| formula | symmetry | method | real part ε1 of the complex permittivity for 633 nm light | imaginary part of the dielectric function at 633 nm |
|---|---|---|---|---|
| CeFe2Ge2 | I4/mmm | DFT-r2SCAN | 0.03 | 18 |
| SrRh | P6_3/mmc | DFT-r2SCAN | -2.8 | 7.6 |
| La3Ni6Ga2 | Im-3m | DFT-r2SCAN | -12 | 26 |
| Li2CuP | P63/mmc | DFT-r2SCAN | 11 | 3.0 |